Computed values

We ran HSE06 on BaSnS3 (#167) and found that its unit cell volume (hexagonal axes, 30 atoms) is 753.5 Å³.
We ran r2SCAN+rVV10 on Cd11Zn4TaTe16 (#8) and found that its cell volume V is 2097 Å³ and its number of formula units Z is 2.
When La4IrPtAu2 (#10) is calculated with r2SCAN, the unit cell volume is 226.2 Å³ and the number of atoms in the cell is 8.
When TiNb2RuN2 (Imm2) is calculated with HISS, the volume of the unit cell (Z = 2) is 144.9 Å³.
When TiTaW2 (#35) is calculated with LDA, the volume of the conventional unit cell (Z = 2) is 127.3 Å³ and the volume per atom is 15.91 Å³.
We ran r2SCAN+rVV10 on Sc2Te2Se (C2/c) and found that its conventional cell volume (40 atoms) is 1111 Å³.
We ran r2SCAN on MgPt2In (#225) and found that its unit-cell volume is 266.8 Å³ and its number of formula units Z is 4.
When Mg2SiGeN4 (#7) is calculated with PBEsol, the unit-cell volume (16 atoms) is 179.2 Å³ and the volume per atom is 11.20 Å³.
When Sb (#123) is calculated with PBEsol, the unit cell volume is 28.66 Å³ and the number of atoms in the cell is 1.
We ran r2SCAN on Cd4Se2STe (Cm) and found that its unit cell volume (16 atoms) is 472.1 Å³.
We ran r2SCAN+U on Ba2BiCu3O6 (#123) and found that its cell volume V (Z = 1) is 181.4 Å³.
When AlIn3P4 (#8) is calculated with PET-OMAD-S (machine-learned potential), the volume of the conventional unit cell is 385.2 Å³ and the number of formula units Z is 2.
We ran PBEsol on SrPbTi2O6 (I-42m) and found that its volume of the unit cell is 238.7 Å³ and its number of formula units Z is 2.
We ran AM05 on LiTiZnGa (#47) and found that its unit cell volume (Z = 1) is 59.11 Å³.
We ran r2SCAN+U on Rb2NaMnBr6 (#87) and found that its cell volume is 634.8 Å³ and its number of atoms in the cell is 20.
We ran PBEsol on MnFePtNi9 (P4mm) and found that its cell volume is 132.6 Å³, its number of formula units Z is 1 and its volume per atom is 11.05 Å³.